{"formula": "HgPb3Se3Te", "sg": "R3m", "xc": "PET-OMAD-S (machine-learned potential)", "lowest zone-centre optic mode frequency (negative when imaginary) [cm^-1]": 30.51}